Simulation summary

CsCuBr2 (I-4m2, no. 119) / r²SCAN+rVV10 / total magnetic moment per atom 0.00 μB/atom
SnIn2 (Fm-3m) / PBEsol / min. optical phonon freq. at Γ (imag. as negative) 89.68 cm-1
HfZrTi2Se8 (P2/m, no. 10), atomically thin sheet, 2 ML / PBE+D3(BJ) / energy of cleavage 0.52 J/m^2
fluorite-type platinum dialuminide (Fm-3m, no. 225) / LDA / near-Fermi-level density of states (DOS, window half-width ≈ 0.2 eV) 0.385 states/eV per atom / Fermi velocity averaged over the Fermi surface 10.12 10⁵ m/s
SrCu2Sb2 (P-3m1, no. 164) / PET-MAD-S 1.6 (machine-learned potential) / average volume per atom 24.8 A^3/atom
Y2Ni2I (P-6m2) / r²SCAN+rVV10 / formation energy from the elements -0.72 eV per atom
Ho3Ir2Pt (P-3m1, no. 164) / r2SCAN / volumetric mass density 15.00 g/cm³ / D(EF) 0.43 per eV per atom
anatase (titanium dioxide) / PBEsol / ε(0) 48.5 [measured: static permittivity 31 (anatase, 298 K, at 1 MHz)]
C (Fd-3m), -1% biaxial strain in the (001) plane / PBE / directionally averaged hole effective mass (harmonic mean) 0.340 m_e / strain energy 4.171 meV per atom / mean in-plane normal stress in the tension-positive convention -11.89 GPa [measured: C (diamond, Fd-3m): hole mass 1.1 m_e (single crystal, 1e+16 carriers per cm³, 300 K, type IIb, p-type, optical)]
alpha-MoB2 (P6/mmm) / PET-MAD-S 1.6 (machine-learned potential) / Hill-averaged shear modulus GH 142.4 GPa / Young's modulus (Voigt–Reuss–Hill average) 351.0 GPa / elastic stiffness constant C11 463.4 GPa / elastic stiffness constant C12 88.84 GPa / elastic stiffness constant C13 153.2 GPa / elastic stiffness constant C33 279.9 GPa [measured: MoB2 (phase not stated): Young's modulus 569 GPa]
SiGeC2 (P-4m2) / PBE / Hill-averaged shear modulus GH 165.2 GPa / Young's modulus (Voigt–Reuss–Hill average) 385.1 GPa / E_mix (ref. SiC and GeC, both F-43m) 8.615 meV per atom / Hill-averaged Poisson ratio 0.166 / speed of sound (longitudinal, polycrystalline) 9.495 km s⁻¹ / transverse elastic wave velocity in the polycrystal 6.009 km s⁻¹
GaAlO3 (R3m, no. 160) / PBEsol / ε(0) 13.2
CsPaSe3 (Pm-3m, no. 221) / r²SCAN+rVV10 / theoretical Eg^dir 1.07 eV
InAl2P2As (I-4m2, no. 119) / PET-OMat-S (machine-learned potential) / bulk modulus 70 GPa
Zr(SCN)2S (P-1, no. 2) / r²SCAN+rVV10 / volumetric mass density 2.35 g/cm³ / energy relative to competing phases 346 meV per atom / cohesive energy Ec 5.41 eV per atom
CsZn2(BO3)F2 (R32) / HSE06 / theoretical VBM–CBM gap 5.36 eV
CsPb(CO3)F (P-6m2) / r2SCAN / total magnetic moment per atom 0.00 μB/atom
hexagonal yttrium orthoferrite (P63cm, no. 185) / r²SCAN+U (remark: the magnetic order is undecided) / maximum on-site magnetic moment 3.86 μB / Js 0.00 T / energy of the lowest non-ferromagnetic order relative to the ferromagnetic state -133 meV per magnetic atom [measured: YFeO3 (Pnma): saturation magnetisation 0.01049 T (weak ferromagnetism of canted antiferromagnet)]
Rb2GeI2Br2 (Fmm2, no. 42) / r²SCAN+rVV10 / theoretical VBM–CBM gap 1.38 eV
Y3RhTe4 (I-42d, no. 122) / r²SCAN+rVV10 / bulk modulus 74 GPa
NaBeSb (P63/mmc, no. 194) / HSEsol / theoretical VBM–CBM gap 1.42 eV
KSbTeO6 (P312, no. 149), temperature: 300 / r2SCAN / four-phonon (4ph) share of scattering among the phonons responsible for heat transport at 300 K from the Peierls–Boltzmann equation in r2SCAN 10 % / Λ50 at 300 K (phonon BTE, r2SCAN) 33.2 nm
LaCo2B2 (I4/mmm) / PBEsol+SOC / near-Fermi-level density of states (DOS, window half-width ≈ 0.2 eV) 0.431 states/eV per atom
Co3Sn2S2 (R-3m, no. 166) / r2SCAN / volumetric mass density 7.36 g/cm³ / cohesive energy Ec 4.09 eV per atom / D(EF) 0.25 per eV per atom [measured: density 7.25 g/cm³ (rhombohedral, 298 K, calculated from X-ray cell)]